First-principles data

| Crystal | Space group | System | Method | Remark | Computed energy gap at the surface [eV] |
|---|---|---|---|---|---|
| orthorhombic antiperovskite Ca₃SiO | Pnma, orthorhombic | (001) slab, outermost layer 2 Ca, subsurface Ca | r²SCAN | The ionisation energy lies outside the usual range, so it may be wrong | 0.15 |
| Zr₂O₉As₂ | C2/m, monoclinic | (001) slab, outermost layer ZrO₃, subsurface OAs | r²SCAN | - | 4.70 |
| CuSmSrS₃ | Pnma, orthorhombic | (001) slab, outermost layer half a plane of Sr, subsurface S | r²SCAN | 4f levels left out | 1.45 |